Computed values

- AuHg2BSe4 (I-4): HSE06 hybrid DFT unit-cell volume (16 atoms) 381.1 Å³, volume per atom 23.82 Å³
- Be2ZnHgTe4 (P2221): r2SCAN+rVV10 cell volume V 422.6 Å³, number of formula units Z 2